Computed values

* orthorhombic barium titanate: DFT-HSE06 conventional cell volume (10 atoms) 129.4 Å³
* Ge4N8SiSn (I-4): DFT-r2SCAN conventional cell volume 325.2 Å³, number of formula units Z 2
* CoO4Ta (P2/c): r2SCAN+U conventional cell volume 120.5 Å³, number of formula units Z 2
* LiTaTe2 (P63/mmc): MS-B86bl conventional cell volume (8 atoms) 180.8 Å³
* PbTi3 (Pm-3n): HSE03 (remark: doubtful: the cells may be in different spin or electronic states, so their differences needn't come from the stated change) conventional cell volume (Z = 2) 149.6 Å³
* BaPdCuGa (R3m): DFT-PBEsol conventional cell volume (hexagonal axes, 12 atoms) 271.1 Å³, volume per atom 22.59 Å³
* Al2Ga3InSb6 (Cm): DFT-PBEsol conventional cell volume 713.2 Å³, number of formula units Z 2
* I6RbTa (R-3m): DFT-PBEsol (remark: doubtful: it relaxed to a cell whose proportions differ from the given one's by over 8%) conventional cell volume (hexagonal axes) 1001 Å³, number of atoms in the cell 24
* AlC2Mo2Ti (P63/mmc): DFT-r2SCAN conventional cell volume (Z = 2) 144.8 Å³, volume per atom 12.07 Å³
* 3C-silicon carbide (F-43m): Tersoff (force field) conventional cell volume (8 atoms) 78.38 Å³, volume per atom 9.797 Å³
* rock-salt lanthanum nitride (Fm-3m): PET-MAD-S 1.6 (machine-learned potential) conventional cell volume 143.4 Å³, number of atoms in the cell 8
* CdGa4Se7 (C2/c): DFT-r2SCAN conventional cell volume (Z = 4) 1275 Å³, volume per atom 26.56 Å³
* FeCr2O7 (C2): r2SCAN+U conventional cell volume 273.8 Å³, number of atoms in the cell 20
* MgSe3TeZn3 (P3m1): DFT-HSE06 conventional cell volume 203.4 Å³, number of formula units Z 1, volume per atom 25.43 Å³
* AuRuV2 (I4/mmm): DFT-r2SCAN conventional cell volume 113.6 Å³, number of formula units Z 2
* BaBrSb (P21/m): r2SCAN+rVV10 conventional cell volume 203.0 Å³, number of atoms in the cell 6, volume per atom 33.84 Å³
* CHfNTi (R3m): DFT-HSE06 conventional cell volume (hexagonal axes) 130.4 Å³, number of formula units Z 3
* Ti10Mn8FeNi (I4/mmm): DFT-r2SCAN (remark: doubtful: the cells may be in different spin or electronic states, so their differences needn't come from the stated change) conventional cell volume (40 atoms) 519.0 Å³, volume per atom 12.98 Å³
* Br8Cs3Rb (Cm): DFT-r2SCAN conventional cell volume 1094 Å³, number of formula units Z 2
* AgAl3Cu (P3m1): SevenNet-0 (machine-learned potential) conventional cell volume 83.03 Å³, number of formula units Z 1
* C8H8O2Se2 (P-1): rVV10 conventional cell volume (Z = 1) 215.1 Å³
* Ag4Pd3 (Immm): DFT-PBEsol conventional cell volume 219.1 Å³, number of atoms in the cell 14
* CaO6PbTi2 (I4mm): DFT-PBE conventional cell volume 268.3 Å³, number of formula units Z 2, volume per atom 13.42 Å³
* GeHfO6Sr2 (Fm-3m): MACE-MPA-0 (machine-learned potential) conventional cell volume (40 atoms) 504.4 Å³
* PtRh2V3 (P4/mmm): PET-MAD-S 1.6 (machine-learned potential) conventional cell volume (Z = 1) 81.88 Å³, volume per atom 13.65 Å³
* LiMnTe2 (P-3m1): DFT-r2SCAN conventional cell volume 96.04 Å³, number of atoms in the cell 4
* Au4Pd3Y (Immm): DFT-r2SCAN conventional cell volume 278.4 Å³, number of formula units Z 2
* IrNiTi6 (Pm-3): DFT-r2SCAN conventional cell volume (Z = 1) 122.2 Å³, volume per atom 15.28 Å³
* AlIn2P3 (P3m1): DFT-PBE conventional cell volume (Z = 1) 147.1 Å³
* MgS2 (R-3m): HSEsol conventional cell volume (hexagonal axes, 9 atoms) 180.5 Å³, volume per atom 20.06 Å³
* HI3Rb4 (Cmmm): MACE-MPA-0 (machine-learned potential) conventional cell volume 720.3 Å³, number of formula units Z 2, volume per atom 45.02 Å³
* AlAs3In3Sb (Pmm2): DFT-HSE06 conventional cell volume (8 atoms) 228.5 Å³